Computed values

Au₃Ba₂BiSn₄ (#115) by DFT (r2SCAN) => barium 5d density of states at the Fermi energy per eV per barium atom 0.31, gold 5d density of states at the Fermi energy per eV per gold atom 0.084, tin 5s density of states at the Fermi energy per eV per tin atom 0.042, tin 5p density of states at the Fermi energy per eV per tin atom 0.43, bismuth 6s density of states at the Fermi energy per eV per bismuth atom 0.085, bismuth 6p density of states at the Fermi energy per eV per bismuth atom 0.22
SrCoN (Pnma) by DFT (r2SCAN) => strontium 4d density of states at the Fermi energy per eV per strontium atom 0.083, cobalt 3d density of states at the Fermi energy per eV per cobalt atom 0.48, nitrogen 2p density of states at the Fermi energy per eV per nitrogen atom 0.082
Sr2CaZn9 (R-3m) by DFT (r2SCAN) => strontium 4d density of states at the Fermi energy per eV per strontium atom 0.74, calcium 3d density of states at the Fermi energy per eV per calcium atom 0.64, zinc 3d density of states at the Fermi energy per eV per zinc atom 0.008
AgCdPu (#187) by DFT (r2SCAN) => plutonium 6d density of states at the Fermi energy per eV per plutonium atom 0.86, plutonium 5f density of states at the Fermi energy per eV per plutonium atom 1.84, silver 4d density of states at the Fermi energy per eV per silver atom 0.055, cadmium 4d density of states at the Fermi energy per eV per cadmium atom 0.012
Ga₃Mg₂Pd₂ (#12) by DFT (r2SCAN) => palladium 4d density of states at the Fermi energy per eV per palladium atom 0.12, gallium 4s density of states at the Fermi energy per eV per gallium atom 0.044, gallium 4p density of states at the Fermi energy per eV per gallium atom 0.32
Y4AuPSe2 (P2/m) by DFT (r2SCAN) => yttrium 4d density of states at the Fermi energy per eV per yttrium atom 0.74, gold 5d density of states at the Fermi energy per eV per gold atom 0.048, phosphorus 3p density of states at the Fermi energy per eV per phosphorus atom 0.085, selenium 4p density of states at the Fermi energy per eV per selenium atom 0.084
B₆Co₂Y₅ (#166) by DFT (r2SCAN) => yttrium 4d density of states at the Fermi energy per eV per yttrium atom 0.54, cobalt 3d density of states at the Fermi energy per eV per cobalt atom 0.43, boron 2p density of states at the Fermi energy per eV per boron atom 0.080
Sc2Mn3Ir (C2/m) by DFT (r2SCAN) => scandium 3d density of states at the Fermi energy per eV per scandium atom 0.75, manganese 3d density of states at the Fermi energy per eV per manganese atom 0.64, iridium 5d density of states at the Fermi energy per eV per iridium atom 0.20
CaYRhAg (P4mm) by DFT (r2SCAN) => calcium 3d density of states at the Fermi energy per eV per calcium atom 0.39, yttrium 4d density of states at the Fermi energy per eV per yttrium atom 0.66, rhodium 4d density of states at the Fermi energy per eV per rhodium atom 0.53, silver 4d density of states at the Fermi energy per eV per silver atom 0.036
Ag₂Au₆Pd (#12) by DFT (r2SCAN) => palladium 4d density of states at the Fermi energy per eV per palladium atom 0.32, silver 4d density of states at the Fermi energy per eV per silver atom 0.035, gold 5d density of states at the Fermi energy per eV per gold atom 0.080
AgAu₄Cu (#12) by DFT (r2SCAN) => copper 3d density of states at the Fermi energy per eV per copper atom 0.098, silver 4d density of states at the Fermi energy per eV per silver atom 0.053, gold 5d density of states at the Fermi energy per eV per gold atom 0.073
La₅S₄Se (#71) by r²SCAN+rVV10 => lanthanum 5d density of states at the Fermi energy per eV per lanthanum atom 0.82, lanthanum 4f density of states at the Fermi energy per eV per lanthanum atom 0.21, selenium 4p density of states at the Fermi energy per eV per selenium atom 0.068, sulfur 3p density of states at the Fermi energy per eV per sulfur atom 0.065
HfPdRhZn (#119) by DFT (r2SCAN) => hafnium 5d density of states at the Fermi energy per eV per hafnium atom 0.53, rhodium 4d density of states at the Fermi energy per eV per rhodium atom 0.18, palladium 4d density of states at the Fermi energy per eV per palladium atom 0.090, zinc 3d density of states at the Fermi energy per eV per zinc atom 0.009
CrS₆Tl₂U₂ (#12) by r²SCAN+rVV10 => thallium 6s density of states at the Fermi energy per eV per thallium atom 0.003, thallium 6p density of states at the Fermi energy per eV per thallium atom 0.052, chromium 3d density of states at the Fermi energy per eV per chromium atom 0.37, uranium 6d density of states at the Fermi energy per eV per uranium atom 0.13, uranium 5f density of states at the Fermi energy per eV per uranium atom 0.86, sulfur 3p density of states at the Fermi energy per eV per sulfur atom 0.044
HfMn₈Mo₃ (#156) by DFT (r2SCAN) => hafnium 5d density of states at the Fermi energy per eV per hafnium atom 0.70, molybdenum 4d density of states at the Fermi energy per eV per molybdenum atom 1.00, manganese 3d density of states at the Fermi energy per eV per manganese atom 0.46
GaIn₂Ir₂NiTi₃ (#38) by DFT (r2SCAN) => gallium 4p density of states at the Fermi energy per eV per gallium atom 0.11
AsEu₃Se₂ (#71) by r²SCAN+rVV10 => europium 5d density of states at the Fermi energy per eV per europium atom 0.13, europium 4f density of states at the Fermi energy per eV per europium atom 2.19, arsenic 4s density of states at the Fermi energy per eV per arsenic atom 0.004, arsenic 4p density of states at the Fermi energy per eV per arsenic atom 0.28, selenium 4p density of states at the Fermi energy per eV per selenium atom 0.10
Ge₂LaZn₃ (#12) by DFT (r2SCAN) => lanthanum 5d density of states at the Fermi energy per eV per lanthanum atom 0.68, lanthanum 4f density of states at the Fermi energy per eV per lanthanum atom 0.14, zinc 3d density of states at the Fermi energy per eV per zinc atom 0.010, germanium 4s density of states at the Fermi energy per eV per germanium atom 0.053, germanium 4p density of states at the Fermi energy per eV per germanium atom 0.23
Co8Rh2Pt (C2/m) by DFT (r2SCAN) => cobalt 3d density of states at the Fermi energy per eV per cobalt atom 0.74, rhodium 4d density of states at the Fermi energy per eV per rhodium atom 0.66, platinum 5d density of states at the Fermi energy per eV per platinum atom 0.33
Ag₃S₄Te (#121) by r²SCAN+rVV10 => silver 4d density of states at the Fermi energy per eV per silver atom 0.15, tellurium 5s density of states at the Fermi energy per eV per tellurium atom 0.38, tellurium 5p density of states at the Fermi energy per eV per tellurium atom 0.050, sulfur 3p density of states at the Fermi energy per eV per sulfur atom 0.58
Pd8Zn2Bi (C2/m) by DFT (r2SCAN) => palladium 4d density of states at the Fermi energy per eV per palladium atom 0.28, zinc 3d density of states at the Fermi energy per eV per zinc atom 0.006, bismuth 6s density of states at the Fermi energy per eV per bismuth atom 0.10, bismuth 6p density of states at the Fermi energy per eV per bismuth atom 0.42
CuIn₃Sr₂ (#8) by DFT (r2SCAN) => strontium 4d density of states at the Fermi energy per eV per strontium atom 0.61, copper 3d density of states at the Fermi energy per eV per copper atom 0.12, indium 5s density of states at the Fermi energy per eV per indium atom 0.047, indium 5p density of states at the Fermi energy per eV per indium atom 0.62
TiMn4Ga (C2/m) by DFT (r2SCAN) => titanium 3d density of states at the Fermi energy per eV per titanium atom 1.36, manganese 3d density of states at the Fermi energy per eV per manganese atom 0.51, gallium 4s density of states at the Fermi energy per eV per gallium atom 0.038, gallium 4p density of states at the Fermi energy per eV per gallium atom 0.34
AgZn₁₄Zr (#38) by DFT (r2SCAN) => zirconium 4d density of states at the Fermi energy per eV per zirconium atom 0.94, silver 4d density of states at the Fermi energy per eV per silver atom 0.038, zinc 3d density of states at the Fermi energy per eV per zinc atom 0.007